Calculations on ordered Mg₀.₅Cd₀.₅SiAs₂ (I4̄) with r2SCAN yield a unit cell volume (16 atoms) of 378.4 Å³.